[r2SCAN+rVV10] monoclinic calcium phosphide [C2/m, no. 12], calculated at 600 K: third- to second-order force ratio F3/F2 in percent at classical thermal displacements = 25, four-phonon percentage of the total scattering rate of heat-carrying phonons = 15, percentage of lattice thermal conductivity from wave-like tunnelling = 29